[DFT-LDA] wurtzite beryllium oxide, at 6 gigapascals: electron effective mass = 0.69 electron masses